## Co4Ir (I4/m)
r2SCAN results
average QTAIM atomic volume of Co: 10.5 Å³
average QTAIM atomic volume of Ir: 17.0 Å³

## AgHfS4Tm (Imma)
r2SCAN results
average QTAIM atomic volume of Ag: 22.7 Å³
average QTAIM atomic volume of Tm: 14.3 Å³
average QTAIM atomic volume of Hf: 12.4 Å³
average QTAIM atomic volume of S: 27.9 Å³

## Br6CaInY (P-31c)
r2SCAN+rVV10 results
average QTAIM atomic volume of Ca: 13.7 Å³
average QTAIM atomic volume of Y: 14.8 Å³
average QTAIM atomic volume of In: 31.7 Å³
average QTAIM atomic volume of Br: 41.9 Å³

## Pd2SiSr2 (C2/c)
r2SCAN results
average QTAIM atomic volume of Sr: 19.9 Å³
average QTAIM atomic volume of Pd: 26.7 Å³
average QTAIM atomic volume of Si: 24.4 Å³

## AlAu3Y2Zn4 (P-4m2)
r2SCAN results
average QTAIM atomic volume of Y: 16.1 Å³
average QTAIM atomic volume of Au: 26.6 Å³
average QTAIM atomic volume of Zn: 16.2 Å³
average QTAIM atomic volume of Al: 11.7 Å³

## CsO6SbTe (Imma)
r2SCAN results
average QTAIM atomic volume of Cs: 33.5 Å³
average QTAIM atomic volume of Sb: 8.7 Å³
average QTAIM atomic volume of Te: 8.3 Å³
average QTAIM atomic volume of O: 13.9 Å³

## Cl6PbRbRh (P312)
r2SCAN+rVV10 results
average QTAIM atomic volume of Rb: 28.6 Å³
average QTAIM atomic volume of Pb: 25.1 Å³
average QTAIM atomic volume of Rh: 13.3 Å³
average QTAIM atomic volume of Cl: 32.4 Å³

## CaPt2Ti (P4/mmm)
r2SCAN results
average QTAIM atomic volume of Ca: 13.2 Å³
average QTAIM atomic volume of Ti: 9.1 Å³
average QTAIM atomic volume of Pt: 25.7 Å³

## Zn2Sn2SbAs3 (C2)
r2SCAN+rVV10 results
average QTAIM atomic volume of Zn: 16.7 Å³
average QTAIM atomic volume of Sn: 25.9 Å³
average QTAIM atomic volume of Sb: 35.8 Å³
average QTAIM atomic volume of As: 30.0 Å³

## RhSe4V (Cm)
r2SCAN+rVV10 results
average QTAIM atomic volume of Rh: 14.8 Å³
average QTAIM atomic volume of V: 9.3 Å³
average QTAIM atomic volume of Se: 24.3 Å³

## CdRb2Te4U (P2/m)
r2SCAN+rVV10 results
average QTAIM atomic volume of Rb: 29.9 Å³
average QTAIM atomic volume of Cd: 20.9 Å³
average QTAIM atomic volume of U: 23.1 Å³
average QTAIM atomic volume of Te: 47.5 Å³

## Dy12C6I17 (C2/c)
r2SCAN+rVV10 results
average QTAIM atomic volume of Dy: 17.0 Å³
average QTAIM atomic volume of C: 15.2 Å³
average QTAIM atomic volume of I: 45.1 Å³

## NaS2Sc (R-3m)
r2SCAN results
average QTAIM atomic volume of Na: 9.0 Å³
average QTAIM atomic volume of Sc: 10.1 Å³
average QTAIM atomic volume of S: 30.7 Å³

## Co4Cu3O12 (Im-3)
r2SCAN+U results
average QTAIM atomic volume of Cu: 7.8 Å³
average QTAIM atomic volume of Co: 6.8 Å³
average QTAIM atomic volume of O: 10.1 Å³

## MnO12P3V2 (C2/c)
r2SCAN+U results
average QTAIM atomic volume of Mn: 11.5 Å³
average QTAIM atomic volume of V: 7.2 Å³
average QTAIM atomic volume of P: 2.8 Å³
average QTAIM atomic volume of O: 15.2 Å³

## AgBi4S7 (Cm)
r2SCAN+rVV10 results
average QTAIM atomic volume of Ag: 17.6 Å³
average QTAIM atomic volume of Bi: 22.3 Å³
average QTAIM atomic volume of S: 26.7 Å³